First-principles data

HSE predicts that hexagonal NaClF2 (space group P63/mmc) has a calculated direct gap Eg^dir of 4.20 eV and a calculated band gap including spin-orbit coupling of 4.16 eV.
GW (G0W0@r2SCAN) gives orthorhombic Ba5P4 (space group Cmce) a calculated direct gap Eg^dir of 1.89 eV, a QP weight at the VBM of 0.74, a quasiparticle residue at the bottom of the conduction band of 0.77, a calculated band gap including spin-orbit coupling of 1.66 eV and a calculated SOC-corrected minimum direct gap of 1.88 eV.
HSE gives TbWN3 (space group P21/m) (remark: 4f levels left out) a calculated direct gap Eg^dir of 2.83 eV, a calculated band gap including spin-orbit coupling of 2.75 eV and a calculated SOC-corrected minimum direct gap of 2.81 eV.
HSE predicts that monoclinic Na2MgUSe4 (space group P2/m) has a calculated direct gap Eg^dir of 2.36 eV.
HSE gives Gd2PuO6 (space group Immm) a calculated direct gap Eg^dir of 1.56 eV.
HSE predicts that Ba2AuScO6 (space group R-3m) has a calculated direct gap Eg^dir of 3.68 eV, a calculated band gap including spin-orbit coupling of 3.67 eV and a calculated SOC-corrected minimum direct gap of 3.69 eV.
HSE predicts that orthorhombic KCuZrTe2S (space group Cmcm) has a calculated direct gap Eg^dir of 0.30 eV, a calculated band gap including spin-orbit coupling of 0.20 eV and a calculated SOC-corrected minimum direct gap of 0.20 eV.
r2SCANh predicts that NaBaZnInO4 (space group I-4) has a calculated direct gap Eg^dir of 2.86 eV, a calculated band gap including spin-orbit coupling of 2.86 eV, a ρ_calc of 5.45 g cm⁻³ and an energy relative to the most stable decomposition products of 128 meV atom⁻¹.
HSE gives KLuGeS3 (space group P21/m) a calculated direct gap Eg^dir of 1.85 eV and a calculated band gap including spin-orbit coupling of 1.73 eV.
r2SCAN+U predicts that rhombohedral Cu2FeSc2RhO7 (space group R3m) has a calculated direct gap Eg^dir of 1.03 eV.
r²SCAN gives monoclinic Gd2WO6 (space group C2/c) a calculated direct gap Eg^dir of 3.13 eV and a calculated band gap including spin-orbit coupling of 3.01 eV.
GW (G0W0@r2SCAN) gives Zn2SnO4 (space group Cmmm) a calculated direct gap Eg^dir of 2.90 eV, a QP weight at the VBM of 0.75, a quasiparticle residue at the bottom of the conduction band of 0.83, a calculated band gap including spin-orbit coupling of 2.81 eV and a calculated SOC-corrected minimum direct gap of 2.90 eV.
HSE gives triclinic C15H12N4O2 (space group P-1) a calculated direct gap Eg^dir of 2.86 eV and a calculated band gap including spin-orbit coupling of 2.80 eV.
QSGW gives orthorhombic Ag2PdO2 (space group Immm) (on the r2SCAN structure) a calculated direct gap Eg^dir of 2.56 eV.
r2SCAN+rVV10 predicts that monoclinic UTe2I2 (space group C2/m) has a calculated direct gap Eg^dir of 0.82 eV and a calculated band gap including spin-orbit coupling of 0.70 eV.
HSE gives trigonal BiIF2 (space group P-3m1) a calculated direct gap Eg^dir of 1.92 eV.